Simulation summary

monoclinic Ag4KCsCl4IBr (Pm, #6) was studied in PET-OMat-S+D3(BJ) (machine-learned potential) (remark: doubtful: it relaxed to a cell whose proportions differ from the given one's by over 8%), where its unit-cell volume (12 atoms) equals 351.8 Å³ and its volume per atom equals 29.32 Å³.
tetragonal Ir2BaGe2 (I4/mmm, #139) was studied in GGA-PBE, where its unit-cell volume equals 215.4 Å³ and its number of atoms in the cell equals 10.
Within r²SCAN, LiMn2CuAs2 (P4/nmm) is found to have a unit-cell volume (12 atoms) of 204.6 Å³ and a volume per atom of 17.05 Å³.
Within r²SCAN, tetragonal Al2RhRu3Ti2 (P4/mmm, #123) is found to have a unit-cell volume (8 atoms) of 111.6 Å³ and a volume per atom of 13.96 Å³.
Within r²SCAN, orthorhombic Fe2TiZr3As3 (Amm2, #38) is found to have a unit-cell volume (Z = 2) of 297.8 Å³.
orthorhombic Al2Sr3Si2 (Immm, #71) was studied in GGA-PBEsol, where its unit-cell volume equals 378.6 Å³ and its number of formula units Z equals 2.
Within GGA-PBEsol, cubic VO (Pm-3m, #221) is found to have a unit-cell volume of 58.09 Å³ and a number of formula units Z of 3.
Within r2SCAN+D3(BJ), orthorhombic TaTi (Cmmm, #65) is found to have a unit-cell volume of 68.91 Å³ and a number of atoms in the cell of 4.
Within MS0, Be4IrAl (F-43m) is found to have a unit-cell volume (24 atoms) of 225.2 Å³.
Within r²SCAN, trigonal Be2ScSi2 (P-3m1, #164) is found to have a unit-cell volume (Z = 1) of 74.95 Å³ and a volume per atom of 14.99 Å³.
Within MACE-MPA-0 (machine-learned potential), Sr2HfSnO6 (C2/m) is found to have a unit-cell volume of 275.4 Å³ and a number of atoms in the cell of 20.
Within SevenNet-0 (machine-learned potential), tetragonal WGe2 (I4/mmm, #139) is found to have a unit-cell volume (Z = 2) of 93.07 Å³ and a volume per atom of 15.51 Å³.
cubic Mg4ScY3 (Im-3m, #229) was studied in PET-OMat-S (machine-learned potential), where its unit-cell volume (16 atoms) equals 422.5 Å³ and its volume per atom equals 26.41 Å³.
orthorhombic ordered In0.5Ga0.5Te (I222, #23) was studied in GGA-PBE, where its unit-cell volume (16 atoms) equals 499.9 Å³.
Zr2NI2 (P-3m1) was studied in rev-vdW-DF2, where its unit-cell volume (5 atoms) equals 111.4 Å³.
monoclinic AlGaSSe2 (Cc, #9) was studied in GGA-PBEsol, where its unit-cell volume (Z = 4) equals 470.5 Å³.